La4Cu2Sn5 [C2/m, no. 12] by DFT (r2SCAN) → unit cell volume (Z = 2) 593.3 Å³
Zr7Mo [P4/mmm, no. 123] by AM05 → volume of the conventional unit cell (Z = 1) 170.9 Å³
Pd3TiSe4 [P-43m, no. 215] by r²SCAN+rVV10 → conventional cell volume (Z = 1) 190.0 Å³
NbWAu2 [Pmmm, no. 47] by AM05 → volume of the conventional unit cell (Z = 1) 65.30 Å³, volume per atom 16.33 Å³
uranyl oxide (UO3) [P6/mmm, no. 191] by r²SCAN+U → cell volume 54.24 Å³, number of formula units Z 1, volume per atom 13.56 Å³
ZnCo2O4 [Fd-3m] by r²SCAN0 → volume of the conventional unit cell 513.5 Å³, number of formula units Z 8
Pt2Ge [P63/mmc, no. 194] by DFT (r2SCAN) → volume of the conventional unit cell 94.25 Å³, number of atoms in the cell 6
AuInSb2 [Pmm2] by DFT (LDA) → unit cell volume 91.39 Å³, number of atoms in the cell 4
NiPd3Se4 [P42/m] by DFT (r2SCAN) → volume of the conventional unit cell (16 atoms) 310.2 Å³
Ba2RuZnO6 [Fm-3m, no. 225] by DFT-PBEsol (remark: not the ground state) → volume of the conventional unit cell (40 atoms) 514.4 Å³
LaRuSi [P4/nmm, no. 129] by DFT (r2SCAN) → cell volume V (Z = 2) 129.4 Å³, volume per atom 21.56 Å³
CsHg2I5 [I4/mcm, no. 140] by r²SCAN+rVV10 → volume of the unit cell 1451 Å³, number of formula units Z 4, volume per atom 45.35 Å³
La2GaGe2 [Cmcm, no. 63] by DFT (r2SCAN) → volume of the unit cell 499.2 Å³, number of formula units Z 4
CaCd [R-3m] by PET-OMAD-S (machine-learned potential) → conventional cell volume (hexagonal axes, Z = 3) 160.3 Å³
ZnCd3SSe2Te [Amm2, no. 38] by DFT-PBEsol → unit cell volume (16 atoms) 432.0 Å³
MgCdTe2 [Pmc21] by DFT-PBEsol → unit cell volume 270.3 Å³, number of formula units Z 2, volume per atom 33.78 Å³
rock-salt KCl [Fm-3m] by PET-OMat-S (machine-learned potential) → volume of the conventional unit cell 260.4 Å³, number of formula units Z 4, volume per atom 32.55 Å³
Ti3Nb3Pt2 [R32, no. 155] by DFT (LDA) → unit cell volume (hexagonal axes, 24 atoms) 377.6 Å³, volume per atom 15.73 Å³
Sr4FeO5 [Cmcm] by r²SCAN+rVV10 → cell volume (40 atoms) 646.0 Å³
Ba4Hg2BiAsSb2 [Pm, no. 6] by HSE03 → unit-cell volume (Z = 1) 369.3 Å³
Hf2ZrN4 [Cmcm, no. 63] by r²SCAN+rVV10 → conventional cell volume 333.2 Å³, number of atoms in the cell 28
SrSn2Bi2As2 [R-3m, no. 166] by DFT (r2SCAN) → volume of the unit cell (hexagonal axes, 21 atoms) 648.5 Å³
MnCo2Ir6 [Cmcm] by DFT (r2SCAN) → unit cell volume 482.4 Å³, number of atoms in the cell 36
AuTh2N2H [R3m, no. 160] by r²SCAN+rVV10 → unit cell volume (hexagonal axes, 18 atoms) 343.3 Å³
AgAl [Pm, no. 6] by r²SCAN+SOC → volume of the conventional unit cell (Z = 4) 131.2 Å³
disodium hexatitanate (Na2Ti6O13) [C2/m, no. 12] by LAK → unit cell volume (Z = 2) 519.5 Å³, volume per atom 12.37 Å³
Ba3MnBi2O9 [P-3m1, no. 164] by hybrid DFT (HSE06) → cell volume V 220.0 Å³, number of atoms in the cell 15, volume per atom 14.67 Å³
Y2In2AlN5 [Imm2, no. 44] by DFT-PBE → cell volume V 259.0 Å³, number of atoms in the cell 20, volume per atom 12.95 Å³
zinc aluminate spinel by PET-OMat-S (machine-learned potential) → conventional cell volume 547.0 Å³, number of formula units Z 8
cesium hexachlorohafnate (Cs2HfCl6) [Fm-3m, no. 225] by DFT-PBE → volume of the unit cell (Z = 4) 1249 Å³
CaCdGe [P4/nmm, no. 129] by DFT (r2SCAN) → cell volume 142.8 Å³, number of formula units Z 2
CsCl-type neptunium monoselenide by MACE-MPA-0 (machine-learned potential) → conventional cell volume 43.99 Å³, number of formula units Z 1